DFT results

TiPd6Zn5 (space group P2/m) by r²SCAN → bulk elastic modulus 163 GPa
parkerite-type Rh₃Bi₂Se₂ by r²SCAN → bulk elastic modulus 54 GPa
PbAc4Se3 (space group I4/mmm) by r²SCAN+rVV10 → bulk elastic modulus 61 GPa
CsKMg₂SbAs (space group Imm2, No. 44) by GGA-PBEsol → bulk elastic modulus 20 GPa